PBEsol gives La₂IrIn₈ (P4/mmm, no. 123) a twice the first moment of the Eliashberg function α²F(ω) of 48 meV² and an ω_log of 10.3 meV.